Simulation summary

According to r2SCAN shifted to the HSE06 gap, sodium titanium vanadium oxide (NaTiVO₅) (space group C2/c) has a long-wavelength limit of the optical refractive index n_∞ of 2.15, an electronic dielectric constant of 4.62, a refractive index at 589 nm of 2.24, a long-wavelength Δn of 0.190, a Δn at 589 nm of 0.220 and an Abbe no. of 17. According to r2SCAN+U shifted to the HSE06 gap, CoP2O6 (space group C2/c) has a long-wavelength limit of the optical refractive index n_∞ of 1.64, an electronic dielectric constant of 2.68, a refractive index at 589 nm of 1.65, a long-wavelength Δn of 0.026, a Δn at 589 nm of 0.028 and an Abbe no. of 71. According to r2SCAN+rVV10 shifted to the HSE06 gap, calcium protactinium bromide (CaPaBr₆) (space group C2/m) has a long-wavelength limit of the optical refractive index n_∞ of 1.79, an electronic dielectric constant of 3.21, a refractive index at 589 nm of 1.82, a long-wavelength Δn of 0.033, a Δn at 589 nm of 0.036 and an Abbe no. of 36. According to r2SCAN shifted to the HSE06 gap, gadolinium bismuth oxide (GdBiO₃) (space group Cm) has a long-wavelength limit of the optical refractive index n_∞ of 2.09, an electronic dielectric constant of 4.37, a refractive index at 589 nm of 2.15, a long-wavelength Δn of 0.044, a Δn at 589 nm of 0.045 and an Abbe no. of 25.